barium triselenide (P-42_1m, No. 113), (001) surface, top layer 2 Se, then Se, from the bulk band edges by r2SCAN+rVV10 → CBM depth below vacuum 4.8 eV
Cd6S2Te3Se (P1) by Stillinger-Weber (force field) → lowest zone-centre optic mode frequency (negative when imaginary) 64.32 cm^-1
Th3In2C (P4132) by r²SCAN → ΔHf -0.4 eV atom⁻¹
CdCaBaSb2 (Cmc2_1, No. 36) by r2SCAN and r2SCAN+rVV10 → na 3.285, n (E ∥ b) 3.268, n (E ∥ c) 3.195
In3Ni2 (P-3m1, No. 164), (11-20) surface, film thickness 6.5 Å by r²SCAN → near-Fermi-level density of states (DOS, window half-width ≈ 0.2 eV) 0.508 states/eV per atom
P4_12_12 SiO2(001) with a Fd-3m TiW(100) [bcc (100)] overlayer by r2SCAN+rVV10 → shortest nearest-neighbour distance across the interface 1.87 angstrom
NaBa2LaS4 (P2/m) by r2SCAN+rVV10 → DOS effective mass md* of the conduction band 0.70 m_e, NC (300 K) 1.5e+19 cm^-3, ΔE to next CB 1.66 eV, hole mass 1.6 m_e, hole density-of-states effective mass 3.9 m_e, 300 K effective density of valence-band states NV 2e+20 cm^-3
Ti2O2F3 (Cc, No. 9) by r2SCAN+U and HSE06 (remark: signs depend on the cell's orientation) → piezoelectric constant d11 0.6 pC/N, piezoelectric constant d12 0.4 pC/N, piezoelectric constant d13 -1.4 pC/N, piezoelectric constant d15 -7.9 pC/N, piezoelectric constant d24 -6.1 pC/N, piezoelectric constant d26 7.3 pC/N
Co21Mn2B6 (Fm-3m, No. 225), (100) surface by r²SCAN → γ_surf 2.5 J m-2
CsSb2F7 (C2/c, No. 15) by r²SCAN → bulk-to-shear modulus ratio 2.32, compressional wave velocity 2.27 km s⁻¹, shear wave velocity 1.19 km s⁻¹, average speed of sound 1.33 km s⁻¹, Debye temperature 149 K, minimum lattice thermal conductivity 0.37 W m-1 K-1
RbKS (Pnma), neutral S vacancy, S-rich by r2SCAN+rVV10 → E_form 4.7 eV
RuZr6Te2 (P-62m, No. 189) by r²SCAN → superconducting Tc (mu* = 0.10) 3.0 K, superconducting Tc (mu* = 0.16) 1.3 K
AlGaBaO4 (C2, No. 5), p-type transport by r2SCAN+SOC → maximum power factor per unit relaxation time (PF/τ) at 300 K 8.7 ×10¹⁰ W/(m K² s), maximum power factor per unit relaxation time (PF/τ) at 600 K 12 ×10¹⁰ W/(m K² s), maximum power factor per unit relaxation time (PF/τ) at 900 K 12 ×10¹⁰ W/(m K² s)
B2AsP (P-4m2, No. 115) by r²SCAN → bulk-to-shear modulus ratio 1.01, compressional wave velocity 9.28 km s⁻¹, shear wave velocity 6.06 km s⁻¹, average speed of sound 6.64 km s⁻¹, Debye temperature 849 K, minimum lattice thermal conductivity 2.2 W m-1 K-1
FeCs3O3 (P2_1/c, No. 14) by r2SCAN+U → net spin moment 0.0 μB/atom
ZnCo2Y3 (P4/mmm, No. 123) by r²SCAN → ΔHf -0.2 eV atom⁻¹
SnGeSi6 (Pmm2), neutral Si vacancy (site 3 of 6), 32-atom cell, from the pure elements by GGA-PBEsol → E_form 1.7 eV
Ag2CdSiSe4 (I-42m), Se on Cd's site, in the growth that favours it most by r2SCAN+rVV10 with HSE06 band edges (remark: further charges may be stable) → defect formation energy ΔHD,q (q = +2, EF = EV) 1.66 eV, defect formation energy ΔHD,q (q = +1, EF = EV) 1.12 eV, defect formation energy ΔHD,q (q = 0, EF = EV) 0.89 eV, defect formation energy ΔHD,q (q = -1, EF = EV) 1.78 eV, defect formation energy ΔHD,q (q = -2, EF = EV) 2.97 eV
I-42d CuInTe2(110) with a Pm-3n Nb3Te(110) overlayer by r2SCAN+rVV10 → shortest nearest-neighbour distance across the interface 2.68 angstrom, dipole potential step across the interface -0.98 eV
Tl4UO10P2 (P4_2/nmc, No. 137) by r²SCAN → calculated bandgap 1.9 eV
Mo2W (C2/m, No. 12) by r²SCAN → interband part of Im ε(ω) at a photon energy of 3 eV 24, interband part of Im ε(ω) at a photon energy of 5 eV 26
Ag2BeSiS4 (I-4), N on S's site by r2SCAN with HSE06 band edges (remark: further charges may be stable) → no. of unpaired e⁻ (charge 0) 1, no. of unpaired e⁻ (charge -1) 0.00
Bi2Pt2Pd (R-3m, No. 166), +2% equibiaxial strain in (0001), other strain components zero by SevenNet-0 (machine-learned potential) → lowest zone-centre optic mode frequency (negative when imaginary) 56.10 cm^-1
Mg2BaGe2 (I4/mmm, No. 139) by r²SCAN → average Bader charge of Ba 1.22 e, average Bader charge of Mg 1.48 e, average Bader charge of Ge -2.09 e
Pd5MgP4 (P2/c, No. 13) by r2SCAN+rVV10 → density 6.97 g/cm³, ΔE vs. competing phases 78 meV per atom, atomization energy per atom 4.33 eV atom⁻¹, DOS at EF 0.17 per eV per atom
Be4Si3CN8 (C2, No. 5) by HSE → calculated bandgap 4.9 eV
Ca4SbPO (I4mm, No. 107) by r²SCAN (remark: signs depend on the cell's orientation) → r13^el 0.14 pm/V, r33^el -0.42 pm/V, r51^el 0.15 pm/V
Zn2YbSb2 (P-3m1, No. 164) by r2SCAN+rVV10 → spectral reflectance R(λ) at 450 nm 47 %, spectral reflectance R(λ) at 550 nm 43 %, spectral reflectance R(λ) at 633 nm 39 %, spectral reflectance R(λ) at 650 nm 39 %
NbTaCu6Te8 (P-4m2, No. 115) by HSE → high-frequency relative permittivity 8.23, refractive index 2.87, n_max − n_min 0.000, sub-bandgap reflectance 0.233, electronic polarisability 69.4 Å³ per formula unit
Ca12Zn6Ga (Im-3) by r²SCAN → ΔHf -0.2 eV atom⁻¹
CsPdS2O8 (P-1, No. 2) by r²SCAN → saturation magnetic polarisation Js 0.061 T
Sn3MgBa4O12 (Im-3m, No. 229) by HSE → calculated band gap in one spin channel 4.44 eV